First-principles data

HSE06 hybrid DFT gives MoTi₄Se₄ (I4/m, tetragonal) a theoretical band gap of 0.00 eV.

HSE06+D3 predicts that As₂Se₃ (P3̄m1, trigonal) (ε_biax = +0.8% in the (0001) plane) has a theoretical band gap of 0.89 eV. Measurements on unstrained As2Se3 (amorphous) find an optical gap of 1.76 eV (298 K, Tauc gap).

HSE06 hybrid DFT predicts that Al₄Ga₂Sb₃As₃ (Cm, monoclinic) has a theoretical band gap of 0.85 eV.

DD-r2SCANH gives Mg₄Se₃O (Pm3̄m, cubic) a theoretical band gap of 3.09 eV.

B3LYP gives ordered Hg₀.₆Zn₀.₄Se (Imm2, orthorhombic) a theoretical band gap of 0.82 eV.

DD-r2SCANH gives Zn₂SiGeSe₆ (R3, rhombohedral) (-1.5% strain applied along the [0001] axis) a theoretical band gap of 1.05 eV.

r2SCAN meta-GGA gives Ta4CuP (P4/mcc) a theoretical band gap of 0.00 eV.

r2SCAN meta-GGA gives Zn₂Cd₂TeS₃ (Cm, monoclinic) a theoretical band gap of 1.35 eV.

G0W0 with spin-orbit coupling predicts that ZrHf₂InRb₄SbO₁₂ (P3m1, trigonal) has a theoretical band gap of 5.36 eV.

HSE06 hybrid DFT gives Os₂BaO₈ (C2/m, monoclinic) a theoretical band gap of 1.57 eV.

HSE06+D3 predicts that BAs (P6₃mc, hexagonal) has a theoretical band gap of 1.87 eV. Experimentally, BAs (zincblende, F-43m) has a band gap of 1.82 eV.

HSE06 hybrid DFT gives URb₂CsCl₆ (P2₁/c, monoclinic) a theoretical band gap of 2.88 eV.

r2SCAN meta-GGA predicts that Cd5SSe3Te (R3m) (at 4 GPa) has a theoretical band gap of 0.51 eV.

HSE06 hybrid DFT gives Ti5Al2C3 (R-3m) (-1% biaxial strain in the (11-20) plane) a theoretical band gap of 0.00 eV.

DFT-LDA gives Pt₂Ti₃Si (P4/mmm, tetragonal) (in the Ti₃Pt₂Ga lattice) a theoretical band gap of 0.00 eV.

HSE06 hybrid DFT predicts that IrCaTeO₆ (P3̄1c, trigonal) has a theoretical band gap of 1.67 eV.

HSE06 hybrid DFT gives RbLaCuSe3 (Cmcm) a theoretical band gap of 0.49 eV.

DFT (PBEsol) gives Ga₂PdCaGe (I4mm, tetragonal) a theoretical band gap of 0.00 eV.

r2SCAN+rVV10 predicts that ordered Rb₀.₂₅K₀.₇₅Cl (Pm3̄m, cubic) has a theoretical band gap of 5.67 eV.

r2SCAN meta-GGA gives Zn₅Ni₆Mg (Immm, orthorhombic) a theoretical band gap of 0.00 eV.

HSE06 hybrid DFT predicts that perovskite BiSrO₃ (applied [100]–[010] shear of +0.75%) has a theoretical band gap of 1.36 eV.

HSE06 hybrid DFT gives Sc4FeRu3 (Im-3m) a theoretical band gap of 0.00 eV.

HSE06 hybrid DFT gives Al₃SmBr₁₂ (P3₁21, trigonal) (remark: 4f levels left out) a theoretical band gap of 4.71 eV.

HSE06 hybrid DFT predicts that ordered ZnS₀.₅Te₀.₅ (P4̄m2, tetragonal) (+1.6% strain applied along the [001] axis) has a theoretical band gap of 1.89 eV. Experiment gives unstrained ZnS0.5Te0.5 (alloy) a band gap of 2.36 eV.